the V3Si/Si(001) contact, with Sn segregated at the interface was studied in r2SCAN with HSE06 band edges (remark: this method failed its lab check), where its electron Schottky barrier equals 0.52 eV and its hole Schottky barrier equals 0.60 eV. Within r2SCAN with HSE06 band edges, the Ni2Si/ZnS(110) contact (remark: this method failed a lab check: a barrier's change between two contacts on one III–V crystal; this method failed a lab check: a barrier's change between two nitrides or other such compounds on Si or Ge) is found to have an electron Schottky barrier of 1.27 eV and a hole Schottky barrier of 2.09 eV. Within r2SCAN+rVV10 with HSE06 band edges, PrCd(111) deposited on MgB9N(0001) (remark: this method failed a lab check: a barrier's change between two metals on one substrate; 4f levels left out) is found to have an electron Schottky barrier of 0.710 eV and a hole Schottky barrier of 1.64 eV. NiGe(101) deposited on AlNbO4(110) was studied in r2SCAN+rVV10 with HSE06 band edges (remark: this method failed a lab check: a barrier's change between two metals on one substrate), where its electron Schottky barrier equals 1.47 eV and its hole Schottky barrier equals 3.65 eV. Within r2SCAN+rVV10 with HSE06 band edges, Al(110) deposited on Li2Se(110), fit 3 (remark: this method failed a lab check: a barrier's change between two metals on one substrate) is found to have an electron Schottky barrier of 1.15 eV and a hole Schottky barrier of 2.52 eV. Fe(110) on Ti-ended CaTiO3(010) (orthorhombic perovskite structure) was studied in r2SCAN+rVV10 with HSE06 band edges, where its electron Schottky barrier equals 0.52 eV. Within r2SCAN+rVV10 with HSE06 band edges, the Ag(110)–1L antimonene interface (remark: this method failed a lab check: a barrier's change between two contacts, against spectra) is found to have an electron Schottky barrier of 0.629 eV and a hole Schottky barrier of 0.840 eV. Within r2SCAN+rVV10 with HSE06 band edges, TiGe2(111) deposited on GdNbO4(110), fit 2 (remark: this method failed a lab check: a barrier's change between two metals on one substrate; 4f levels left out) is found to have an electron Schottky barrier of 2.01 eV and a hole Schottky barrier of 3.18 eV. Within r2SCAN+rVV10 with HSE06 band edges, P-3m1 HfTe2(0001) on P-3m1 CaZn2P2(0001) (remark: this method failed a lab check: a barrier's change between two metals on one substrate) is found to have an electron Schottky barrier of 1.47 eV and a hole Schottky barrier of 0.0237 eV. Within r2SCAN+rVV10 with HSE06 band edges, ScAl3(110) deposited on GaAs(110) (remark: this method failed a lab check: a barrier's change between two metals on one substrate) is found to have an electron Schottky barrier of 0.95 eV and a hole Schottky barrier of 0.36 eV. Within r2SCAN+rVV10 with HSE06 band edges, the interface between CoAl(110) and Bi2O3(010) (remark: the interface didn't stay intact) is found to have an electron Schottky barrier of 1.04 eV. Within r2SCAN with HSE06 band edges, Y on Si(001) is found to have an electron Schottky barrier of 0.124 eV and a hole Schottky barrier of 0.995 eV. Experiment gives Y on Si a Schottky barrier for electrons of 0.39 eV (n-type Si, contact is silicide formed by reaction of the metal) and a Schottky barrier for holes of 0.7 eV (p-type).